Computed values

## BaV2P2 in #139
r²SCAN results
ε_2 at 3 eV excluding the intraband (Drude) term: 9.5
ε_2 at 5 eV excluding the intraband (Drude) term: 8.6

## Ru3Rh5 in #25
r²SCAN results
calculated E_gap: 0.0 eV